Computed values

r2SCAN gives LiSc2Au (F-43m) a net spin moment of 0.0 μB/atom.
r2SCAN gives Bi<sub>2</sub>ZnZrO<sub>6</sub> (P2<sub>1</sub>) a net spin moment of 0.0 μB/atom.
r2SCAN gives Ti4CO (I-4m2) a net spin moment of 0.0 μB/atom.
r²SCAN+rVV10 predicts that Ni2CrSe3 (P21/m) has a net spin moment of 0.0 μB/atom.
r²SCAN+rVV10 gives half-Heusler YbPtBi a net spin moment of 0.0 μB/atom.
HISS predicts that ZrVS<sub>3</sub>Se (Pm) (+1.5% uniaxial strain along [010], other dimensions held) (remark: doubtful: the cells may be in different spin or electronic states, so their differences needn't come from the stated change) has a net spin moment of 0.2 μB/atom.
r2SCAN gives HfNbMn<sub>4</sub> (F-43m) a net spin moment of 0.0 μB/atom.
r²SCAN+rVV10 predicts that Ta<sub>5</sub>O<sub>8</sub> (P4/m) has a net spin moment of 0.0 μB/atom.
r2SCAN gives Mn<sub>23</sub>B<sub>3</sub>C<sub>3</sub> (R3m) a net spin moment of 0.1 μB/atom.
r2SCAN gives EuSbO2Br (Cmcm) a net spin moment of 1.4 μB/atom.
LDA gives MnFe3 (P4/mmm) a net spin moment of 1.7 μB/atom.
r2SCAN predicts that MoIr<sub>2</sub> (Immm) has a net spin moment of 0.0 μB/atom.
LDA (VWN) predicts that Fe<sub>3</sub>Ni (P2/m) has a net spin moment of 2.0 μB/atom.
r2SCAN gives TaNb<sub>14</sub>Fe (P4/mmm) a net spin moment of 0.1 μB/atom.
r²SCAN+rVV10 predicts that Rh<sub>2</sub>Ni<sub>3</sub> (Immm) (-1.5% biaxial strain in the (100) plane, other dimensions held) has a net spin moment of 0.9 μB/atom.
r2SCAN gives Ta<sub>2</sub>MoCr (P4/mmm) a net spin moment of 0.0 μB/atom.
r²SCAN+U gives La<sub>2</sub>CoGaO<sub>6</sub> (R-3) a net spin moment of 0.0 μB/atom.
r2SCAN gives Mg<sub>3</sub>VAu<sub>12</sub> (P4/mmm) a net spin moment of 0.0 μB/atom.
PBEsol predicts that TiVO<sub>4</sub> (Cmmm) has a net spin moment of 0.2 μB/atom.
r2SCAN gives Mg2ZrAlB8 (Pm) a net spin moment of 0.0 μB/atom.
r²SCAN+U predicts that CrAsO<sub>4</sub> (Cmcm) has a net spin moment of 0.0 μB/atom.
r2SCAN gives VPN3 (Amm2) a net spin moment of 0.2 μB/atom.
PBEsol+SOC predicts that MnRu<sub>5</sub>Ga<sub>4</sub> (P4/mmm) has a net spin moment of 0.2 μB/atom.
r2SCAN predicts that CaNi<sub>2</sub>P<sub>4</sub> (Fddd) has a net spin moment of 0.0 μB/atom.
r²SCAN+U gives MnTiSnO<sub>6</sub> (P4<sub>2</sub>nm) a net spin moment of 0.0 μB/atom.
HSE12s predicts that ZrSc<sub>3</sub>Co<sub>8</sub>Al<sub>4</sub> (Pm-3m) (remark: doubtful) has a net spin moment of 0.7 μB/atom.
r2SCAN gives NaNi<sub>4</sub>H<sub>8</sub> (C2/m) a net spin moment of 0.0 μB/atom.
r2SCAN gives Cs2Zn3Te4 (Ibam) a net spin moment of 0.0 μB/atom.
r²SCAN+rVV10 predicts that K<sub>4</sub>CuP<sub>2</sub>S<sub>8</sub> (P-1) has a net spin moment of 0.0 μB/atom.
r2SCAN predicts that Zr<sub>2</sub>Sn<sub>3</sub>Si (Pmma) has a net spin moment of 0.0 μB/atom.
r²SCAN+rVV10 gives YB<sub>3</sub>O<sub>6</sub> (P1) a net spin moment of 0.0 μB/atom.
r²SCAN+U gives BaCo<sub>2</sub>Sb<sub>2</sub>O<sub>8</sub> (R-3) a net spin moment of 0.0 μB/atom.